First-principles data

crystal  space group  case  method  remark  result
Cd3MgS2Se2  R3m  -  r²SCAN  -  wavenumber of the lowest-lying optical phonon at the Brillouin zone centre (negative if imaginary) 30.72 1/cm
Hf2K2S5  #15  -  r2SCAN+rVV10  -  mean atomic volume 26 Å³/atom
Al4FeMn4Ni4Ru3  #215  -  GGA-PBEsol  -  mean density of states in a window of roughly ±0.4 eV centred on E_F 0.711 states/eV per atom; spin polarization near the Fermi level 53.56 %; largest on-site spin moment 2.963 Bohr magnetons
Bi4SSeTe4  #6  -  r2SCAN+D3(BJ)  -  calculated lowest direct band-gap energy E_dir 0.873 eV
φ-AgIn2  #140  interchange of one Ag atom and one In atom, charge: 0  r²SCAN  -  E_f (close antisite pair) 0.63 eV
Au2Pd4Y  #139  -  r²SCAN  -  DOS(E_F) 0.33 per eV per atom
příbramite (CuSbSe2)  Pnma  interstitial Sb, in the growth that favours it most  r2SCAN+rVV10 with HSE06 band edges  further charges may be stable  formation energy E_f of the defect with charge +3 for a Fermi level at the top of the valence band 0.33 eV; formation energy E_f of the defect with charge +1 for a Fermi level at the top of the valence band 1.30 eV
Y2Sc4Ga3N3  C2/c  -  r²SCAN  -  DOS(E_F) 0.21 per eV per atom
HfRu2Se6  #31  -  r2SCAN+rVV10  -  ρ 7.74 g/cm³; decomposition energy (negative if stable) 90 meV atom⁻¹; cohesive energy 4.82 eV atom⁻¹
Ag2BeGeSe4  #82  Li substitutional on Be  r2SCAN with HSE06 band edges  -  acceptor ionization energy (1-/0) 0.07 eV; transition level ε(1-/0) measured down from the CBM 1.62 eV
ordered ScAs0.8P0.2  #87  -  r²SCAN  -  mean Bader charge on scandium atoms 1.68 e; mean Bader charge on arsenic atoms -1.67 e; mean Bader charge on phosphorus atoms -1.76 e
Bi4La2NiRh  #115  -  r2SCAN+rVV10  -  calculated E_gap 0.0 eV
niobium dioxide (NbO2)  #14  start: r²SCAN  G₀W₀@r2SCAN  -  G0W0 quasiparticle lifetime of electrons 2 eV above the Fermi level 0.9 fs; G0W0 electron inelastic mean free path at 2 eV 0.2 nm; G0W0 electron inelastic mean free path at 5 eV 0.3 nm
BiCaSe3  #12  in the BaBiSe3 lattice  HSE  -  calculated E_gap 1.6 eV
NiTa5  #12  -  HSE  -  mean atomic volume 17 Å³/atom
NaLi3(NH2)4  I-4  -  r²SCAN  -  bulk modulus B_0 23 GPa
Ba2N3Ta (001)  #15  slab thickness = 13.2 Å  HSE  -  average nearest-neighbor distance ⟨d_NN⟩ 2.177 Å; film thickness measured between the outermost atomic centers 11.59 Å; closest atom–atom distance 1.874 Å
interface of indium arsenide with AlxGa1−xSb (x = 0.75), strained to AlAs0.25Sb0.75 (001)  -  -  HSE06 + spin-orbit coupling  -  conduction band step from the first layer to the second layer 1.28 eV; valence band step from the second layer to the first layer -0.352 eV; calculated band gap of the first layer 0.307 eV; calculated band gap of the second layer 1.24 eV
Bi2Ge2MgPt7  #139  -  HSE  -  calculated E_gap 0.0 eV
CaCu2In2  #12  -  r²SCAN  -  interband imaginary permittivity ε″ at 3 eV 11; interband imaginary permittivity ε″ at 5 eV 5.0
Ba2HfS2Se2  #139  Se-on-S antisite, growth conditions most conducive to defect formation  r2SCAN+rVV10 with HSE06 band edges  further charges may be stable  formation energy E_f of the defect with charge 0 for a Fermi level at the top of the valence band 0.30 eV
Br3CaIn  #63  -  r2SCAN+rVV10  -  electron density-of-states effective mass 0.50 m_e; conduction-band effective DOS at room temperature 9e+18 cm⁻³; energy offset of the second conduction band from the first 0.74 eV; hole mass 1.6 m_e; valence band DOS mass 1.6 m_e; N_V (300 K) 5e+19 cm⁻³
Ba2P3Pt  #14  -  r2SCAN+rVV10  -  DOS(E_F) 0.43 per eV per atom
Bi4Br2Ru  #12  -  r2SCAN + spin-orbit coupling  -  spin-orbit-induced spin splitting in the valence band 0.00 meV; VB spin-splitting coefficient α 0.00 eV Å; CB spin splitting 0.00 meV; linear spin-splitting coefficient of the conduction band 0.00 eV Å